Computed values

| Crystal | Symmetry | Case | Method | Remark | Result |
|---|---|---|---|---|---|
| ordered RbKSe0.5S0.5 | No. 31 | +0.5% equibiaxial strain in (010) | GGA-PBEsol | without LO-TO splitting | highest zone-center phonon 182 cm-1 |
| ordered Mg0.1Cd0.1Zn0.8Te | No. 1 | neutral Te vacancy (site 9 of 10), pure-element reservoirs, 40-atom supercell | r²SCAN | - | formation energy 3.30 eV |
| O6 Pb2 Sc1 Ta1 | No. 123 | - | r²SCAN | - | volume 13.5 Å³/atom |
| As1 La1 Nb1 O1 | No. 129 | - | r²SCAN | - | field gradient Vzz (La) 2.85 ×10²¹ V/m²; field gradient's asymmetry (La) 0.00; quadrupole coupling size (La) 14.2 MHz; highest NQR line (La) 3.05 MHz; field gradient Vzz (Nb) 4.48 ×10²¹ V/m²; field gradient's asymmetry (Nb) 0.00 |
| Pd1 U1 Zn1 | No. 189 | - | SevenNet-0 (machine-learned potential) | not the ground state | formation energy -0.25 eV/atom |
| La1 S2 | No. 62 | substitutional P impurity at the S site, 4c site at fractional coordinates (0.39, 0.25, 0.14), growth optimized for forming this defect | r2SCAN with HSE06 band edges | further charges may be stable | formation energy with Fermi level at valence band top (charge +2) 1.83 eV; formation energy with Fermi level at valence band top (charge +1) 1.42 eV; formation energy with Fermi level at valence band top (charge -1) 2.00 eV |
| Ba5 In2 Sb6 | No. 55 | - | r2SCAN+rVV10 | - | mean Bader charge (Ba) 1.30 e; mean Bader charge (In) 0.32 e; mean Bader charge (Sb) -1.19 e |
| Cl6 Rb2 S1 | No. 225 | - | r2SCAN+D4 | - | volume 26.7 Å³/atom |
| Ba3 Ge2 N2 (001) | No. 11 | top layer Ba, then N | r2SCAN+rVV10 | - | work function 1.52 eV |
| Au4 In1 Mg2 Y1 | No. 166 | - | r²SCAN | - | resistivity times mean free path along worst axis 13.7 ×10⁻¹⁶ Ω m² |
| ordered WS0.25Te1.75 | No. 156 | - | HSE | doubtful | calculated smallest direct gap 0.404 eV |
| Ba2 Cu1 Pd6 Sb1 | No. 12 | - | r²SCAN | - | colour CIELAB (L*) 78; colour CIELAB (a*) -3; colour CIELAB (b*) 2; colour CIELAB (C*) 3 |
| Co5 Ni5 Pd2 | No. 12 | -2% equibiaxial strain in (010) | GGA-PBEsol | - | magnetic moment 1.03 μB/atom |
| LiLa2YHfTiO9 | P-1 | (02-1) surface | r²SCAN | - | surface energy 1.25 J/m2 |
| Cu2Sb | C2/m | - | r2SCAN+rVV10 | - | interband ε2 (0.5 eV) 75; interband ε2 (0.75 eV) 61; interband ε2 (1 eV) 41; interband ε2 (1.25 eV) 31; interband ε2 (1.5 eV) 25; interband ε2 (2 eV) 18 |
| CsSm(CO3)2 | C2/c | Hf on Sm's site, in the growth that favours it most | r2SCAN with HSE06 band edges | further charges may be stable | formation energy with Fermi level at valence band top (charge +1) -2.31 eV; formation energy with Fermi level at valence band top (charge 0) 2.62 eV |
| MgO(100) covered by Mg2NF(001) | - | - | r2SCAN+rVV10 with HSE06 band edges | - | valence offset (film less substrate) 1.46 eV; conduction offset (film less substrate) -1.56 eV |
| Rh1 Sb2 Ti6 | No. 189 | - | r²SCAN | - | wavelength (dip in reflectance) 470 nm; reflectance (dip in reflectance) 47 % |
| Al6 Ir5 | No. 71 | - | r²SCAN | - | formation energy -0.99 eV/atom |
| Au1 Hg1 I3 | No. 2 | - | r2SCAN+rVV10 | - | nearest neighbours (Au–I) 2.57 Å; nearest neighbours (Hg–I) 2.76 Å |
| Cr2 F11 K1 Ra2 | No. 139 | - | r2SCAN+U | - | energy above hull 19 meV/atom; density 4.80 g/cm³; formation energy with spin-orbit coupling -3.501 eV/atom |
| SnSe2 | R-3m | electrons | HSE06 + SOC | - | Seebeck coefficient at 300 K (doping 1e+18 per cm³) -458 μV/K; Seebeck coefficient at 300 K (doping 1e+19 per cm³) -264 μV/K; Seebeck coefficient at 300 K (doping 1e+20 per cm³) -99 μV/K; Seebeck coefficient at 300 K (doping 1e+21 per cm³) -24 μV/K |
| Ba1 Pt1 Zn3 | No. 74 | - | r²SCAN | - | states at the Fermi level per eV per atom of its element (Ba 5d) 1.35; states at the Fermi level per eV per atom of its element (Pt 5d) 0.29; states at the Fermi level per eV per atom of its element (Zn 3d) 0.012 |
| Hf1 In5 Ru1 | No. 123 | - | r²SCAN | - | states at the Fermi level 0.42 per eV per atom |